First-principles data

With r2SCAN meta-GGA, we obtain for AsSc4Te3 (I4/mmm, no. 139) a 400–700 nm absorption cross section per volume of a sphere in water in the small-particle limit of 11 μm²/μm³ and a 700–1350 nm absorption cross section per volume of a sphere in water in the small-particle limit of 18 μm²/μm³.
Calculations on Fe5Y (F-43m, no. 216) with r2SCAN meta-GGA yield a 400–700 nm absorption cross section per volume of a sphere in water in the small-particle limit of 14 μm²/μm³ and a 700–1350 nm absorption cross section per volume of a sphere in water in the small-particle limit of 3.5 μm²/μm³.
Calculations on BaSr2Ag2 (P4/mbm) with r2SCAN meta-GGA yield a 400–700 nm absorption cross section per volume of a sphere in water in the small-particle limit of 42 μm²/μm³ and a 700–1350 nm absorption cross section per volume of a sphere in water in the small-particle limit of 7.1 μm²/μm³.
With r2SCAN meta-GGA, we obtain for Ca6IrSr2 (Fm-3m, no. 225) a 400–700 nm absorption cross section per volume of a sphere in water in the small-particle limit of 55 μm²/μm³ and a 700–1350 nm absorption cross section per volume of a sphere in water in the small-particle limit of 7.8 μm²/μm³.
Calculations on C3N4Zr8 (C2/m, no. 12) with r2SCAN meta-GGA yield a 400–700 nm absorption cross section per volume of a sphere in water in the small-particle limit of 23 μm²/μm³ and a 700–1350 nm absorption cross section per volume of a sphere in water in the small-particle limit of 6.5 μm²/μm³.
With r2SCAN meta-GGA, we obtain for Hf2Pd2Zr (P4/mbm, no. 127) a 400–700 nm absorption cross section per volume of a sphere in water in the small-particle limit of 21 μm²/μm³ and a 700–1350 nm absorption cross section per volume of a sphere in water in the small-particle limit of 4.0 μm²/μm³.
With r²SCAN+rVV10, we obtain for Y3In3TiSe8 (R-3m) a 400–700 nm absorption cross section per volume of a sphere in water in the small-particle limit of 5.9 μm²/μm³ and a 700–1350 nm absorption cross section per volume of a sphere in water in the small-particle limit of 4.1 μm²/μm³.
Calculations on CoPtAl2 (P4/mmm) with r2SCAN meta-GGA yield a 400–700 nm absorption cross section per volume of a sphere in water in the small-particle limit of 20 μm²/μm³ and a 700–1350 nm absorption cross section per volume of a sphere in water in the small-particle limit of 8.7 μm²/μm³.
Calculations on Gd3OSc (Pm-3m, no. 221) with r2SCAN meta-GGA yield a 400–700 nm absorption cross section per volume of a sphere in water in the small-particle limit of 23 μm²/μm³ and a 700–1350 nm absorption cross section per volume of a sphere in water in the small-particle limit of 6.2 μm²/μm³.
With r2SCAN meta-GGA, we obtain for La2PtZn (Amm2) a 400–700 nm absorption cross section per volume of a sphere in water in the small-particle limit of 26 μm²/μm³ and a 700–1350 nm absorption cross section per volume of a sphere in water in the small-particle limit of 5.3 μm²/μm³.
Calculations on Al2Pd8Sb (C2/m, no. 12) with r2SCAN meta-GGA yield a 400–700 nm absorption cross section per volume of a sphere in water in the small-particle limit of 22 μm²/μm³ and a 700–1350 nm absorption cross section per volume of a sphere in water in the small-particle limit of 5.6 μm²/μm³.
Calculations on ZnPt2O6 (P-31m) with r2SCAN meta-GGA yield a 400–700 nm absorption cross section per volume of a sphere in water in the small-particle limit of 7.1 μm²/μm³ and a 700–1350 nm absorption cross section per volume of a sphere in water in the small-particle limit of 11 μm²/μm³.
With r2SCAN meta-GGA, we obtain for Sc2Rh5CuSi2 (P4/mbm) a 400–700 nm absorption cross section per volume of a sphere in water in the small-particle limit of 16 μm²/μm³ and a 700–1350 nm absorption cross section per volume of a sphere in water in the small-particle limit of 4.0 μm²/μm³.
Calculations on Cu2GeLi (Fm-3m, no. 225) with r2SCAN meta-GGA yield a 400–700 nm absorption cross section per volume of a sphere in water in the small-particle limit of 24 μm²/μm³ and a 700–1350 nm absorption cross section per volume of a sphere in water in the small-particle limit of 1.9 μm²/μm³.
With r2SCAN meta-GGA, we obtain for ScMgZrAl (F-43m) a 400–700 nm absorption cross section per volume of a sphere in water in the small-particle limit of 16 μm²/μm³ and a 700–1350 nm absorption cross section per volume of a sphere in water in the small-particle limit of 4.5 μm²/μm³.
Calculations on Pd6Ag2BP (R-3) with r2SCAN meta-GGA yield a 400–700 nm absorption cross section per volume of a sphere in water in the small-particle limit of 16 μm²/μm³ and a 700–1350 nm absorption cross section per volume of a sphere in water in the small-particle limit of 5.4 μm²/μm³.
Calculations on Hf2N2Zr (R-3m, no. 166) with r2SCAN meta-GGA yield a 400–700 nm absorption cross section per volume of a sphere in water in the small-particle limit of 22 μm²/μm³ and a 700–1350 nm absorption cross section per volume of a sphere in water in the small-particle limit of 4.8 μm²/μm³.
With r2SCAN meta-GGA, we obtain for Ni5PdS8 (F-43m, no. 216) a 400–700 nm absorption cross section per volume of a sphere in water in the small-particle limit of 21 μm²/μm³ and a 700–1350 nm absorption cross section per volume of a sphere in water in the small-particle limit of 4.8 μm²/μm³.
With r2SCAN meta-GGA, we obtain for YIr2Ga2 (P4/nmm) a 400–700 nm absorption cross section per volume of a sphere in water in the small-particle limit of 14 μm²/μm³ and a 700–1350 nm absorption cross section per volume of a sphere in water in the small-particle limit of 5.5 μm²/μm³.
Calculations on Ga5Sc4Zr (P4/mmm, no. 123) with r2SCAN meta-GGA yield a 400–700 nm absorption cross section per volume of a sphere in water in the small-particle limit of 13 μm²/μm³ and a 700–1350 nm absorption cross section per volume of a sphere in water in the small-particle limit of 6.6 μm²/μm³.
Calculations on SrPt2AlSn (P4/nmm) with r2SCAN meta-GGA yield a 400–700 nm absorption cross section per volume of a sphere in water in the small-particle limit of 31 μm²/μm³ and a 700–1350 nm absorption cross section per volume of a sphere in water in the small-particle limit of 5.1 μm²/μm³.
With r2SCAN meta-GGA, we obtain for AgAu5Y6 (Cmmm, no. 65) a 400–700 nm absorption cross section per volume of a sphere in water in the small-particle limit of 31 μm²/μm³ and a 700–1350 nm absorption cross section per volume of a sphere in water in the small-particle limit of 6.5 μm²/μm³.
Calculations on YMg5 (P6/mmm) with r2SCAN meta-GGA yield a 400–700 nm absorption cross section per volume of a sphere in water in the small-particle limit of 14 μm²/μm³ and a 700–1350 nm absorption cross section per volume of a sphere in water in the small-particle limit of 4.8 μm²/μm³.
Calculations on B2 EuTe with r²SCAN+rVV10 yield a 400–700 nm absorption cross section per volume of a sphere in water in the small-particle limit of 8.2 μm²/μm³ and a 700–1350 nm absorption cross section per volume of a sphere in water in the small-particle limit of 4.5 μm²/μm³.
With r2SCAN meta-GGA, we obtain for V2ReSi (Ama2) a 400–700 nm absorption cross section per volume of a sphere in water in the small-particle limit of 8.4 μm²/μm³ and a 700–1350 nm absorption cross section per volume of a sphere in water in the small-particle limit of 3.2 μm²/μm³.
Calculations on In2La3Mg3Pt (P-62m, no. 189) with r2SCAN meta-GGA yield a 400–700 nm absorption cross section per volume of a sphere in water in the small-particle limit of 22 μm²/μm³ and a 700–1350 nm absorption cross section per volume of a sphere in water in the small-particle limit of 6.2 μm²/μm³.
With r2SCAN meta-GGA, we obtain for AlCr3Ta2 (R-3m, no. 166) a 400–700 nm absorption cross section per volume of a sphere in water in the small-particle limit of 11 μm²/μm³ and a 700–1350 nm absorption cross section per volume of a sphere in water in the small-particle limit of 3.6 μm²/μm³.
With r2SCAN meta-GGA, we obtain for BaMgNbO6Sr (F-43m, no. 216) a 400–700 nm absorption cross section per volume of a sphere in water in the small-particle limit of 0.60 μm²/μm³ and a 700–1350 nm absorption cross section per volume of a sphere in water in the small-particle limit of 11 μm²/μm³.
Calculations on CaNiCuSi (R3m) with r2SCAN meta-GGA yield a 400–700 nm absorption cross section per volume of a sphere in water in the small-particle limit of 29 μm²/μm³ and a 700–1350 nm absorption cross section per volume of a sphere in water in the small-particle limit of 4.1 μm²/μm³.
Calculations on Al3Nb2Pt (P63/mmc, no. 194) with r2SCAN meta-GGA yield a 400–700 nm absorption cross section per volume of a sphere in water in the small-particle limit of 13 μm²/μm³ and a 700–1350 nm absorption cross section per volume of a sphere in water in the small-particle limit of 4.8 μm²/μm³.
With r2SCAN meta-GGA, we obtain for BNiRh (F-43m, no. 216) a 400–700 nm absorption cross section per volume of a sphere in water in the small-particle limit of 20 μm²/μm³ and a 700–1350 nm absorption cross section per volume of a sphere in water in the small-particle limit of 5.0 μm²/μm³.
Calculations on IrPd3Sc2Si4 (P-4m2, no. 115) with r2SCAN meta-GGA yield a 400–700 nm absorption cross section per volume of a sphere in water in the small-particle limit of 15 μm²/μm³ and a 700–1350 nm absorption cross section per volume of a sphere in water in the small-particle limit of 6.4 μm²/μm³.